Computed values

r2SCAN shifted to the HSE06 gap run on LaAl4Cm3O12 (space group R32, no. 155) finished: E_onset (direct absorption, α = 1/μm) = 5.91 eV, calculated onset energy in excess of the band gap E_g = 0.16 eV, E_onset (direct absorption, α = 10/μm) = 6.03 eV, direct optical absorption coefficient α at λ = 589 nm = 0.00 per μm, ideal PCE at 0.5 μm absorber thickness (direct transitions only) = 0.0 %
r2SCAN+rVV10 shifted to the HSE06 gap run on CdAlCl4 (space group P-1, no. 2) finished: E_onset (direct absorption, α = 1/μm) = 4.14 eV, calculated onset energy in excess of the band gap E_g = 0.29 eV, E_onset (direct absorption, α = 10/μm) = 4.18 eV, direct optical absorption coefficient α at λ = 589 nm = 0.00 per μm, ideal PCE at 0.5 μm absorber thickness (direct transitions only) = 0.0 %
r2SCAN+rVV10 shifted to the HSE06 gap run on C4H12Br4PtS2 (space group P2_1/c, no. 14) finished: E_onset (direct absorption, α = 1/μm) = 2.94 eV, calculated onset energy in excess of the band gap E_g = 0.15 eV, E_onset (direct absorption, α = 10/μm) = 3.08 eV, direct optical absorption coefficient α at λ = 589 nm = 0.00 per μm, ideal PCE at 0.5 μm absorber thickness (direct transitions only) = 5.1 %
r2SCAN+rVV10 shifted to the HSE06 gap run on CsErHgS3 (space group Cmcm, no. 63) (remark: 4f levels left out) finished: E_onset (direct absorption, α = 1/μm) = 3.13 eV, calculated onset energy in excess of the band gap E_g = 0.08 eV, E_onset (direct absorption, α = 10/μm) = 3.90 eV, direct optical absorption coefficient α at λ = 589 nm = 0.00 per μm, ideal PCE at 0.5 μm absorber thickness (direct transitions only) = 3.4 %
r2SCAN shifted to the HSE06 gap run on Ra2LaAmO6 (space group I4/m, no. 87) finished: E_onset (direct absorption, α = 1/μm) = 3.40 eV, calculated onset energy in excess of the band gap E_g = 0.12 eV, E_onset (direct absorption, α = 10/μm) = 4.26 eV, direct optical absorption coefficient α at λ = 589 nm = 0.00 per μm, ideal PCE at 0.5 μm absorber thickness (direct transitions only) = 0.8 %
r2SCAN shifted to the HSE06 gap run on B4PoO8 (space group C2/c, no. 15) finished: E_onset (direct absorption, α = 1/μm) = 5.61 eV, calculated onset energy in excess of the band gap E_g = 0.19 eV, E_onset (direct absorption, α = 10/μm) = 5.91 eV, direct optical absorption coefficient α at λ = 589 nm = 0.00 per μm, ideal PCE at 0.5 μm absorber thickness (direct transitions only) = 0.0 %
r2SCAN shifted to the HSE06 gap run on Ge2ON2 (space group Cc) finished: E_onset (direct absorption, α = 1/μm) = 4.48 eV, calculated onset energy in excess of the band gap E_g = 0.40 eV, E_onset (direct absorption, α = 10/μm) = 5.35 eV, direct optical absorption coefficient α at λ = 589 nm = 0.00 per μm, ideal PCE at 0.5 μm absorber thickness (direct transitions only) = 0.0 %
r2SCAN+rVV10 shifted to the HSE06 gap run on Sc(OH)2Cl (space group P21/m) finished: E_onset (direct absorption, α = 1/μm) = 5.53 eV, calculated onset energy in excess of the band gap E_g = 0.42 eV, E_onset (direct absorption, α = 10/μm) = 6.34 eV, direct optical absorption coefficient α at λ = 589 nm = 0.00 per μm, ideal PCE at 0.5 μm absorber thickness (direct transitions only) = 0.0 %
r2SCAN+rVV10 shifted to the HSE06 gap run on C2Cl6 (space group Pnma, no. 62) finished: E_onset (direct absorption, α = 1/μm) = 6.45 eV, calculated onset energy in excess of the band gap E_g = 0.40 eV, E_onset (direct absorption, α = 10/μm) = 6.73 eV, direct optical absorption coefficient α at λ = 589 nm = 0.00 per μm, ideal PCE at 0.5 μm absorber thickness (direct transitions only) = 0.0 %
r2SCAN shifted to the HSE06 gap run on YSbO4 (space group P2_1/c, no. 14) finished: E_onset (direct absorption, α = 1/μm) = 4.54 eV, calculated onset energy in excess of the band gap E_g = 0.18 eV, E_onset (direct absorption, α = 10/μm) = 5.44 eV, direct optical absorption coefficient α at λ = 589 nm = 0.00 per μm, ideal PCE at 0.5 μm absorber thickness (direct transitions only) = 0.0 %
r2SCAN shifted to the HSE06 gap run on NaGaNpO5 (space group C2/c, no. 15) finished: E_onset (direct absorption, α = 1/μm) = 4.38 eV, calculated onset energy in excess of the band gap E_g = 0.72 eV, E_onset (direct absorption, α = 10/μm) = 4.57 eV, direct optical absorption coefficient α at λ = 589 nm = 0.00 per μm, ideal PCE at 0.5 μm absorber thickness (direct transitions only) = 0.0 %
r2SCAN shifted to the HSE06 gap run on KLiCeO3 (space group P2_1/m, no. 11) finished: E_onset (direct absorption, α = 1/μm) = 4.39 eV, calculated onset energy in excess of the band gap E_g = 0.14 eV, E_onset (direct absorption, α = 10/μm) = 4.57 eV, direct optical absorption coefficient α at λ = 589 nm = 0.00 per μm, ideal PCE at 0.5 μm absorber thickness (direct transitions only) = 0.0 %
r2SCAN shifted to the HSE06 gap run on Na4CaH6 (space group Cmcm, no. 63) finished: E_onset (direct absorption, α = 1/μm) = 4.88 eV, calculated onset energy in excess of the band gap E_g = 0.74 eV, E_onset (direct absorption, α = 10/μm) = 5.26 eV, direct optical absorption coefficient α at λ = 589 nm = 0.00 per μm, ideal PCE at 0.5 μm absorber thickness (direct transitions only) = 0.0 %
r2SCAN shifted to the HSE06 gap run on CaSO4 (space group P6222) finished: E_onset (direct absorption, α = 1/μm) = 8.51 eV, calculated onset energy in excess of the band gap E_g = 0.90 eV, E_onset (direct absorption, α = 10/μm) = 8.98 eV, direct optical absorption coefficient α at λ = 589 nm = 0.00 per μm, ideal PCE at 0.5 μm absorber thickness (direct transitions only) = 0.0 %
r2SCAN+U shifted to the HSE06 gap run on NaBaUO4 (space group I4mm, no. 107) finished: E_onset (direct absorption, α = 1/μm) = 5.22 eV, calculated onset energy in excess of the band gap E_g = 1.61 eV, E_onset (direct absorption, α = 10/μm) = 5.52 eV, direct optical absorption coefficient α at λ = 589 nm = 0.00 per μm, ideal PCE at 0.5 μm absorber thickness (direct transitions only) = 0.1 %
r2SCAN+rVV10 shifted to the HSE06 gap run on C8H10N4O2 (space group P2_1/c, no. 14) finished: E_onset (direct absorption, α = 1/μm) = 3.56 eV, calculated onset energy in excess of the band gap E_g = 0.13 eV, E_onset (direct absorption, α = 10/μm) = 3.57 eV, direct optical absorption coefficient α at λ = 589 nm = 0.00 per μm, ideal PCE at 0.5 μm absorber thickness (direct transitions only) = 1.0 %
r2SCAN shifted to the HSE06 gap run on NaTlSiF6 (space group P312, no. 149) finished: E_onset (direct absorption, α = 1/μm) = 6.87 eV, calculated onset energy in excess of the band gap E_g = 0.17 eV, E_onset (direct absorption, α = 10/μm) = 6.91 eV, direct optical absorption coefficient α at λ = 589 nm = 0.00 per μm, ideal PCE at 0.5 μm absorber thickness (direct transitions only) = 0.0 %
r2SCAN+rVV10 shifted to the HSE06 gap run on Cs3TlMg2Br8 (space group P-3m1) finished: E_onset (direct absorption, α = 1/μm) = 5.00 eV, calculated onset energy in excess of the band gap E_g = 0.09 eV, E_onset (direct absorption, α = 10/μm) = 5.03 eV, direct optical absorption coefficient α at λ = 589 nm = 0.00 per μm, ideal PCE at 0.5 μm absorber thickness (direct transitions only) = 0.0 %
r2SCAN shifted to the HSE06 gap run on Sr2MgSi2O7 (space group P2_1/c, no. 14) finished: E_onset (direct absorption, α = 1/μm) = 6.73 eV, calculated onset energy in excess of the band gap E_g = 0.40 eV, E_onset (direct absorption, α = 10/μm) = 7.73 eV, direct optical absorption coefficient α at λ = 589 nm = 0.00 per μm, ideal PCE at 0.5 μm absorber thickness (direct transitions only) = 0.0 %
r2SCAN+rVV10 shifted to the HSE06 gap run on ordered RbI0.25Br0.75 (space group I4/mmm, no. 139) finished: E_onset (direct absorption, α = 1/μm) = 5.24 eV, calculated onset energy in excess of the band gap E_g = 0.03 eV, E_onset (direct absorption, α = 10/μm) = 6.13 eV, direct optical absorption coefficient α at λ = 589 nm = 0.00 per μm, ideal PCE at 0.5 μm absorber thickness (direct transitions only) = 0.0 %
r2SCAN shifted to the HSE06 gap run on CsCrO3(OH) (space group P2_1/c, no. 14) finished: E_onset (direct absorption, α = 1/μm) = 4.42 eV, calculated onset energy in excess of the band gap E_g = 0.04 eV, E_onset (direct absorption, α = 10/μm) = 4.60 eV, direct optical absorption coefficient α at λ = 589 nm = 0.00 per μm, ideal PCE at 0.5 μm absorber thickness (direct transitions only) = 0.0 %
r2SCAN shifted to the HSE06 gap run on Rb3YNb2O8 (space group P-3m1, no. 164) finished: E_onset (direct absorption, α = 1/μm) = 6.04 eV, calculated onset energy in excess of the band gap E_g = 0.10 eV, E_onset (direct absorption, α = 10/μm) = 6.47 eV, direct optical absorption coefficient α at λ = 589 nm = 0.00 per μm, ideal PCE at 0.5 μm absorber thickness (direct transitions only) = 0.0 %
r2SCAN+U shifted to the HSE06 gap run on Cs2NaV3F12 (space group R-3) finished: E_onset (direct absorption, α = 1/μm) = 3.31 eV, calculated onset energy in excess of the band gap E_g = 0.00 eV, E_onset (direct absorption, α = 10/μm) = 3.32 eV, direct optical absorption coefficient α at λ = 589 nm = 0.00 per μm, ideal PCE at 0.5 μm absorber thickness (direct transitions only) = 1.1 %
r2SCAN+rVV10 shifted to the HSE06 gap run on C8H5NO3 (space group P2_1/c, no. 14) finished: E_onset (direct absorption, α = 1/μm) = 2.83 eV, calculated onset energy in excess of the band gap E_g = 0.03 eV, E_onset (direct absorption, α = 10/μm) = 2.96 eV, direct optical absorption coefficient α at λ = 589 nm = 0.00 per μm, ideal PCE at 0.5 μm absorber thickness (direct transitions only) = 6.1 %
r2SCAN shifted to the HSE06 gap run on GdAgO2 (space group P6_3/mmc, no. 194) finished: E_onset (direct absorption, α = 1/μm) = 4.48 eV, calculated onset energy in excess of the band gap E_g = 0.63 eV, E_onset (direct absorption, α = 10/μm) = 4.54 eV, direct optical absorption coefficient α at λ = 589 nm = 0.00 per μm, ideal PCE at 0.5 μm absorber thickness (direct transitions only) = 0.0 %
r2SCAN+U shifted to the HSE06 gap run on MgCoF4 (space group I4_1md, no. 109) finished: E_onset (direct absorption, α = 1/μm) = 6.43 eV, calculated onset energy in excess of the band gap E_g = 1.24 eV, E_onset (direct absorption, α = 10/μm) = 8.00 eV, direct optical absorption coefficient α at λ = 589 nm = 0.00 per μm, ideal PCE at 0.5 μm absorber thickness (direct transitions only) = 0.0 %
r2SCAN shifted to the HSE06 gap run on SiO2 (space group Pnnm, no. 58) finished: E_onset (direct absorption, α = 1/μm) = 9.13 eV, calculated onset energy in excess of the band gap E_g = 1.68 eV, E_onset (direct absorption, α = 10/μm) = 9.54 eV, direct optical absorption coefficient α at λ = 589 nm = 0.00 per μm, ideal PCE at 0.5 μm absorber thickness (direct transitions only) = 0.0 %
r2SCAN+rVV10 shifted to the HSE06 gap run on CsCaNpBr6 (space group P-31c) finished: E_onset (direct absorption, α = 1/μm) = 5.04 eV, calculated onset energy in excess of the band gap E_g = 1.24 eV, E_onset (direct absorption, α = 10/μm) = 5.17 eV, direct optical absorption coefficient α at λ = 589 nm = 0.00 per μm, ideal PCE at 0.5 μm absorber thickness (direct transitions only) = 0.1 %
r2SCAN shifted to the HSE06 gap run on alpha-HgCrO4 finished: E_onset (direct absorption, α = 1/μm) = 3.07 eV, calculated onset energy in excess of the band gap E_g = 0.07 eV, E_onset (direct absorption, α = 10/μm) = 3.57 eV, direct optical absorption coefficient α at λ = 589 nm = 0.00 per μm, ideal PCE at 0.5 μm absorber thickness (direct transitions only) = 3.7 %
r2SCAN+rVV10 shifted to the HSE06 gap run on Ac(NO3)(OH)2 (space group P2_1, no. 4) finished: E_onset (direct absorption, α = 1/μm) = 5.29 eV, calculated onset energy in excess of the band gap E_g = 0.14 eV, E_onset (direct absorption, α = 10/μm) = 5.94 eV, direct optical absorption coefficient α at λ = 589 nm = 0.00 per μm, ideal PCE at 0.5 μm absorber thickness (direct transitions only) = 0.0 %
r2SCAN+rVV10 shifted to the HSE06 gap run on In2ZrBr2Cl4 (space group C2/m) finished: E_onset (direct absorption, α = 1/μm) = 3.45 eV, calculated onset energy in excess of the band gap E_g = 0.37 eV, E_onset (direct absorption, α = 10/μm) = 3.63 eV, direct optical absorption coefficient α at λ = 589 nm = 0.00 per μm, ideal PCE at 0.5 μm absorber thickness (direct transitions only) = 1.5 %
r2SCAN shifted to the HSE06 gap run on Ba2Ti6O11N2 (space group C2/m, no. 12) finished: E_onset (direct absorption, α = 1/μm) = 2.93 eV, calculated onset energy in excess of the band gap E_g = 0.02 eV, E_onset (direct absorption, α = 10/μm) = 3.65 eV, direct optical absorption coefficient α at λ = 589 nm = 0.00 per μm, ideal PCE at 0.5 μm absorber thickness (direct transitions only) = 5.3 %